When C8H13F2N3O3S (space group P21) is calculated with r2SCAN+rVV10, the electron density of states mass is 8.3 m_e, the effective density of conduction states at 300 K is 6e+20 per cm³, the distance to the next conduction band is 0.00 eV, the hole mass is 5.9 m_e, the hole density of states mass is 7.2 m_e and the effective density of valence states at 300 K is 4.9e+20 per cm³.

We ran HSE06 on Zr6WPt (space group I4/mmm) (at 1.5 GPa) and found that its lowest optical phonon at the zone centre (negative if imaginary) is 106.2 cm⁻¹.

We ran HSE06 on Mn at the Ga position adjacent to a F interstitial defect in GaN (remark: Mn_Ga–F_i can rearrange into a lower defect) and found that its net spin moment (charge +2) is 1 μB, its net spin moment (charge +1) is 2 μB, its net spin moment (charge 0) is 3 μB, its net spin moment (charge -1) is 4 μB and its net spin moment (charge -2) is 5 μB.

When Mo5CoRh6 (space group Immm) is calculated with r²SCAN, the electrons per atom (filled shells, Mo 4d) is 5.1, the band centre from the Fermi level (filled shells, Mo 4d) is -2.94 eV, the electrons per atom (filled shells, Co 3d) is 7.6, the band centre from the Fermi level (filled shells, Co 3d) is -2.64 eV, the electrons per atom (filled shells, Rh 4d) is 8.2 and the band centre from the Fermi level (filled shells, Rh 4d) is -3.25 eV.

When Ba6IrIn2 (space group P21/c) is calculated with r²SCAN, the mean Bader charge (Ba) is 0.98 e, the mean Bader charge (Ir) is -1.88 e and the mean Bader charge (In) is -1.87 e.

When the HgF2(100) [Fm-3m]/CaCN2(01-12) [R-3m] interface is calculated with r2SCAN+rVV10 with HSE06 band edges, the valence offset (film less substrate) is -1.94 eV and the conduction offset (film less substrate) is -4.30 eV.

When YRh2B2C (space group I4/mmm) is calculated with r²SCAN, the mean phonon frequency (Y) is 118 cm-1, the mean phonon frequency (Rh) is 184 cm-1, the mean phonon frequency (B) is 540 cm-1 and the mean phonon frequency (C) is 570 cm-1.

When CeHfTaO6 (space group P312) (temperature: 300) is calculated with r²SCAN (remark: without scattering by spins), the lattice thermal conductivity in its best direction at 300 K by the Boltzmann equation in r2SCAN is 6.20 W/(m K), the mean lattice thermal conductivity with one isotope of each element at 300 K by the Boltzmann equation in r2SCAN is 5.68 W/(m K), the lattice thermal conductivity along a at 300 K by the Boltzmann equation in r2SCAN is 6.20 W/(m K), the lattice thermal conductivity along b at 300 K by the Boltzmann equation in r2SCAN is 6.20 W/(m K) and the lattice thermal conductivity along c at 300 K by the Boltzmann equation in r2SCAN is 4.62 W/(m K).

When Cd5ZnSeS3Te2 (space group Cm) ((010) biaxial strain, ε = -3%) is calculated with HSE06, the lattice constant a is 15.39 Å, the lattice constant b is 4.444 Å, the lattice constant c is 9.932 Å, the density is 5.358 g/cm³, the mean distance to the nearest neighbour is 2.524 Å and the shortest distance from Cd to its first shell of neighbours is 2.516 Å.

When La4GePTe2 (space group Cmmm) is calculated with HSE06, the density of states within about 0.4 eV of the Fermi level is 0.262 states/eV per atom.

We ran r²SCAN on Mg4PtAu2 (space group R-3m) and found that its volume is 18.5 Å³ per atom.

We ran an optimally tuned hybrid with spin-orbit coupling on GeS2 (space group I-42d) and found that its computed band gap is 4.22 eV. As measured, GeS2 (phase not stated) has a band gap of 3.4 eV.

When ZnSiSb2 (space group I-42d) is calculated with r²SCAN, the shear modulus is 35 GPa and the Young's modulus is 87 GPa.

When Ba at the Sr position in SrCuBi (space group P4/nmm) (12.5% Ba substitution) is calculated with r²SCAN, the density of states within about 0.4 eV of the Fermi level is 0.126 states/eV per atom.

When NiGeSe3 (space group C2/m) is calculated with r2SCAN+rVV10, the vibrational free energy (50 K) is 31 meV/atom, the vibrational free energy (100 K) is 27 meV/atom, the vibrational free energy (200 K) is 6 meV/atom, the vibrational free energy (298 K) is -25 meV/atom, the vibrational free energy (600 K) is -162 meV/atom and the vibrational free energy (1000 K) is -404 meV/atom.

We ran r²SCAN on PdPt3 (space group I4/mmm) and found that its computed band gap is 0.00 eV.

We ran r2SCAN+rVV10 on a film of Ir2P(110) [Fm-3m] on SnO2(110) [P42/mnm] (remark: this method failed a lab check: work of separation) and found that its work of separation is 1.44 J/m².

When Fe2ZnAl3 (space group P4/mmm) is calculated with r²SCAN, the mean interband ε2 from 800 to 2500 nm is 37.

We ran r2SCAN+U on FeGeF6 (space group P-1) and found that its rms displacement at 298 K (Fe, a) is 0.098 Å, its rms displacement at 298 K (Fe, b) is 0.096 Å, its rms displacement at 298 K (Fe, c) is 0.091 Å, its rms displacement at 298 K (Ge, a) is 0.090 Å, its rms displacement at 298 K (Ge, b) is 0.089 Å and its rms displacement at 298 K (Ge, c) is 0.084 Å.

We ran EAM (force field) on Ni5PtCu10 (space group Cmmm) and found that its shear modulus (Hill average) is 68.80 GPa, its Young's modulus (Hill average) is 179.1 GPa, its Poisson's ratio (Hill average) is 0.301, its longitudinal speed of sound in a polycrystal is 4.876 km/s, its transverse speed of sound in a polycrystal is 2.599 km/s and its elastic Debye temperature is 383.5 K.

We ran HSE06 on Mg(VO)2(PO4)2 (space group P21/c) and found that its electronic permittivity is 3.37, its refractive index is 1.84, its birefringence is 0.181, its reflectance below the gap is 0.087 and its electronic polarisability is 18.0 Å³ per formula unit.

We ran r²SCAN on AgBiGe2S6 (space group C2/c) and found that its mean Bader basin volume (Ag) is 20.3 Å³, its mean Bader basin volume (Bi) is 22.8 Å³, its mean Bader basin volume (Ge) is 13.4 Å³ and its mean Bader basin volume (S) is 27.8 Å³.

We ran r²SCAN on Pt4Ge2Bi3 (space group C2/m) and found that its states at Fermi level with spin-orbit coupling is 0.39 per eV per atom.

We ran r2SCAN+rVV10 on BeCdSn2As4 (space group I-4) and found that its bulk over shear modulus is 1.87, its longitudinal sound speed is 4.45 km/s, its transverse sound speed is 2.49 km/s, its mean sound speed is 2.77 km/s, its Debye temperature is 282 K and its minimum lattice thermal conductivity is 0.62 W/(m K).

We ran r2SCAN+rVV10 on amorphous BCH (atomic ratio B:C:H = 40:55:5, 2.449 g/cm3) (remark: a learned potential made the glass) and found that its harmonic heat capacity (500 K) is 1.49 J/(g K) and its harmonic heat capacity (600 K) is 1.66 J/(g K).

We ran r²SCAN on BaSr2Ca9 (space group P4/mmm) and found that its formation energy is 0.02 eV per atom.

When Bi (space group Pmmn) is calculated with r2SCAN+rVV10, the states at the Fermi level is 0.18 per eV per atom.

We ran r2SCAN+rVV10 on C3H9Cl4SSb (space group C2/c) and found that its mean Bader basin volume (Sb) is 20.3 Å³, its mean Bader basin volume (C) is 11.4 Å³, its mean Bader basin volume (H) is 5.9 Å³, its mean Bader basin volume (S) is 16.9 Å³ and its mean Bader basin volume (Cl) is 32.2 Å³.

We ran full matrix elements in PBEsol, on HSE06's bands on Sc2TeSe2 (space group Immm) and found that its electron mobility from full matrix elements is 75 cm²/(V s) and its hole mobility from full matrix elements is 300 cm²/(V s).

When the (11-20) surface plane of NiSc7Br12 (space group R-3) (terminated by Br over Br, Br and Sc, from the bulk band edges) is calculated with HSE06, the surface ionization energy is 4.32 eV.

We ran r²SCAN on CrPdAu2 (space group P4/mmm) and found that its magnetic moment is 0.00 μB per atom.

When orthorhombic MnCoGe is calculated with r²SCAN, the formation energy is -0.22 eV per atom.